According to DFT (r2SCAN), tetragonal Ba1 P2 Rh2 (space group I4/mmm, #139) has an integrated solar absorptance A_sol of an optically flat surface of 53 %, a −ε′/ε″ (633 nm) of 0.00, a spectral reflectance at 633 nm of 39 %, a T_vis (daylight, 10 nm thick film) of 42 %, a difference in reflectivity between polarization directions at a wavelength of 633 nm of 0 points and an avg. imaginary dielectric constant from band-to-band transitions (800–2500 nm) of 15.0.